{"compound": "CaMnSnO4", "space_group": "Pnma, #62", "method": "r2SCAN+U", "volume [Å³/atom]": 12.6}
{"compound": "HfNbFe2", "space_group": "P4/mmm, #123", "method": "DFT (r2SCAN)", "field gradient Vzz (Hf) [×10²¹ V/m²]": -6.36, "field gradient's asymmetry (Hf)": 0.77, "quadrupole coupling size (Hf) [MHz]": 518, "highest NQR line (Hf) [MHz]": 104, "field gradient Vzz (Nb) [×10²¹ V/m²]": -2.00, "field gradient's asymmetry (Nb)": 0.57}
{"compound": "CaCuGa6", "space_group": "P4/mmm", "method": "DFT (r2SCAN)", "bulk modulus [GPa]": 72}
{"compound": "C11H8ClN3O", "space_group": "P-1, #2", "method": "r2SCAN+rVV10", "field gradient Vzz (O) [×10²¹ V/m²]": -15.4, "field gradient's asymmetry (O)": 0.19, "quadrupole coupling size (O) [MHz]": 9.53, "highest NQR line (O) [MHz]": 2.84, "field gradient Vzz (Cl) [×10²¹ V/m²]": 34.8, "field gradient's asymmetry (Cl)": 0.08}
{"compound": "Cs(H2SeO3)(HSeO3)", "space_group": "P1, #1", "method": "DFT (r2SCAN)", "electron density of states mass [m_e]": 2.6, "effective density of conduction states at 300 K [per cm³]": 1.1e+20, "distance to the next conduction band [eV]": 0.14, "hole mass [m_e]": 3.4, "hole density of states mass [m_e]": 3.7, "effective density of valence states at 300 K [per cm³]": 1.8e+20}
{"compound": "Ti2AgC", "space_group": "P63/mmc, #194", "method": "DFT (r2SCAN)", "bulk modulus [GPa]": 132}
{"compound": "Y2Ni3Ge", "space_group": "R-3m, #166", "method": "DFT (r2SCAN)", "field gradient Vzz (Ge) [×10²¹ V/m²]": 4.06, "field gradient's asymmetry (Ge)": 0.00, "quadrupole coupling size (Ge) [MHz]": 19.2, "highest NQR line (Ge) [MHz]": 3.21}
{"compound": "Ni8Ge2Sb", "space_group": "C2/m, #12", "method": "DFT (r2SCAN)", "quadrupole coupling size (Sb) [MHz]": 127, "highest NQR line (Sb) [MHz]": 38.2}
{"compound": "CaNi2(PO4)2", "space_group": "C2/c, #15", "method": "hybrid DFT (HSE06)", "sizes of the largest moments within atomic spheres (Ni) [μB]": 1.73}
{"compound": "IrPTe", "space_group": "Pbca, #61", "system": "electrons", "method": "HSE06 + SOC", "highest power factor over relaxation time (300 K) [×10¹⁰ W/(m K² s)]": 6.9, "highest power factor over relaxation time (600 K) [×10¹⁰ W/(m K² s)]": 19, "highest power factor over relaxation time (900 K) [×10¹⁰ W/(m K² s)]": 32}
{"compound": "V2CuAu", "space_group": "P4mm, #99", "method": "DFT (r2SCAN)", "nearest neighbours (V–Cu) [Å]": 2.57, "nearest neighbours (V–V) [Å]": 2.67, "nearest neighbours (Cu–Au) [Å]": 2.68}
{"compound": "ordered Cs0.2Rb0.8I0.2Cl0.8", "space_group": "Imm2, #44", "method": "DFT (PBEsol)", "mean electron mass [m_e]": 0.39}
{"compound": "KCdInCl6", "space_group": "P312, #149", "method": "PET-MAD-S 1.6+D3(BJ) (machine-learned potential)", "shear modulus (Hill average) [GPa]": 8.25, "Young's modulus (Hill average) [GPa]": 21.77, "elastic constant C11 [GPa]": 43.49, "elastic constant C12 [GPa]": 23.53, "elastic constant C13 [GPa]": 13.88, "elastic constant C33 [GPa]": 17.78}
{"compound": "NiAl3", "space_group": "Pmmm, #47", "system": "Co-for-Ni substitution (Co_Ni), 1 in 8", "method": "DFT (r2SCAN)", "lattice constant a [Å]": 2.788, "lattice constant b [Å]": 3.635, "lattice constant c [Å]": 5.406, "mean distance from the doped site to its 12 nearest neighbours [Å]": 2.652, "change in volume per atom [%]": -0.408}
{"compound": "Si", "system": "Sb-vacancy pair (Sb_Si–V_Si)", "method": "hybrid DFT (HSE06)", "binding energy (positive if they attract) (Fermi level at the valence band's top) [eV]": 0.67, "binding energy (positive if they attract) (Fermi level at mid-gap) [eV]": 1.29, "binding energy (positive if they attract) (between neutral defects) [eV]": 1.86}
{"compound": "Fr2LiAmI6", "space_group": "Fm-3m, #225", "method": "r2SCAN+rVV10", "energy above hull [meV/atom]": 0.0, "density [g/cm³]": 5.61, "formation energy with spin-orbit coupling [eV/atom]": -1.537}